Computed values

According to HSE06, MgCdZnSe2S (P21, no. 4) has a cell volume V of 297.9 Å³, a number of formula units Z of 2 and a volume per atom of 24.82 Å³. At the r2SCAN level, MgCd4O5 (I-4, no. 82) shows a unit cell volume of 305.4 Å³, a number of formula units Z of 2 and a volume per atom of 15.27 Å³.